DFT results

compound  space group  method  enthalpy of formation [eV per atom]
Mg$_{3}$Pt$_{2}$Cu  #123  HSE06 hybrid DFT  -0.69